{"formula": "HgBeTe2", "sg": "No. 122", "case": "carriers: electrons", "xc": "a model fitted to full electron-phonon transport (PBEsol, on bands fitted to HSE06's, with spin-orbit coupling)", "optimized power factor S²σ for electron doping (directional mean, model calibrated on full matrix elements) [μW/(cm K²)]": 13}